DFT results

Within GGA-PBE, the Zr-Ga compound ZrGa3 (I4/mmm, no. 139) is found to have a cell volume of 140.7 Å³, a number of formula units Z of 2 and a volume per atom of 17.59 Å³.
Within MACE-MPA-0 (machine-learned potential), CrFeCo4 (P-1) is found to have a cell volume of 131.0 Å³, a number of formula units Z of 2 and a volume per atom of 10.92 Å³.
Within DFT-LDA, the Mg-Ag-Sn compound Mg6AgSn (P4/mmm, no. 123) is found to have a unit cell volume (8 atoms) of 165.7 Å³ and a volume per atom of 20.72 Å³.
Bi2Ge2Se3Te2 (P-3m1, no. 164) was studied in vdW-DF3-opt2, where its unit cell volume equals 252.2 Å³ and its number of atoms in the cell equals 9.
platinum tin germanide (PtSnGe) (R-3m, no. 166) was studied in r²SCAN, where its volume of the unit cell (hexagonal axes, 18 atoms) equals 378.5 Å³.
Within r²SCAN, rocksalt europium sulfide is found to have a conventional cell volume (Z = 4) of 202.6 Å³.
GeK2O6Te (P-31c, no. 163) was studied in HSE06+D3, where its cell volume V (Z = 2) equals 274.8 Å³ and its volume per atom equals 13.74 Å³.
B11 ZrAg (P4/nmm) was studied in HSE, where its cell volume (4 atoms) equals 80.36 Å³.
Within PET-OMat-S (machine-learned potential), AgBaCaIrN (Imma, no. 74) is found to have a cell volume V (20 atoms) of 462.0 Å³ and a volume per atom of 23.10 Å³.
sodium silver tin oxide (Na3AgSn2O6) (C2/m, no. 12) was studied in r²SCAN, where its unit cell volume (Z = 2) equals 298.3 Å³.
CrAs2 (chromium diarsenide) (Cmc2_1, no. 36) was studied in OFR2, where its unit-cell volume equals 181.7 Å³ and its number of atoms in the cell equals 12.
cubic double perovskite Cl6Cs2InK was studied in r²SCAN+rVV10, where its volume of the conventional unit cell equals 1280 Å³, its number of formula units Z equals 4 and its volume per atom equals 31.99 Å³.
TiAuAl (P63/mmc) was studied in r²SCAN, where its unit cell volume equals 97.29 Å³ and its number of atoms in the cell equals 6.
Within PBE+D3(BJ), rocksalt aluminum arsenide (Fm-3m, no. 225) is found to have a cell volume V (Z = 4) of 143.3 Å³.
B27 titanium monosilicide was studied in B3LYP, where its unit cell volume (8 atoms) equals 119.8 Å³.
Within r²SCAN, strontium scandium tantalum oxide (Sr2ScTaO6) (C2/m, no. 12) is found to have a volume of the conventional unit cell (Z = 2) of 262.0 Å³ and a volume per atom of 13.10 Å³.